{"formula": "I4Te", "sg": "P-1", "case": "neutral vacancy on the I sublattice (site 3 of 4), 30-atom supercell", "xc": "rVV10", "mean outward shift of the defect site's first shell of neighbours [Å]": -0.053, "largest shift of a host atom [Å]": 0.228}
{"formula": "C2SeSnZr4", "sg": "P-6m2", "case": "neutral vacancy on the Zr sublattice (site 2 of 2), 32-atom supercell", "xc": "r2SCAN", "mean outward shift of the defect site's first shell of neighbours [Å]": 0.138, "largest shift of a host atom [Å]": 0.138}
{"formula": "ScV3B8", "sg": "P6/mmm", "case": "neutral Sc vacancy, 48-atom cell", "xc": "r2SCAN", "mean outward shift of the defect site's first shell of neighbours [Å]": 0.007, "largest shift of a host atom [Å]": 0.020}
{"formula": "AgHg2I5", "sg": "P1", "case": "neutral antisite Hg on the Ag sublattice, 32-atom supercell", "xc": "PBEsol", "mean outward shift of the defect site's first shell of neighbours [Å]": 0.134, "largest shift of a host atom [Å]": 0.585}